Within a learned potential, a-SrO–SiO2–La2O3 (51 mol% SrO, 44.8 mol% SiO2, 4.2 mol% La2O3) is found to have a density of 3.905 g/cm³, a number density of 64.820 atoms/nm³ and a mean coordination of the cations of 5.673.
Within r2SCAN meta-GGA, CaGaB2O6H (No. 33) is found to have a density of 3.22 g/cm³, an energy above competing phases of 33 meV/atom and a cohesive energy of 5.80 eV/atom.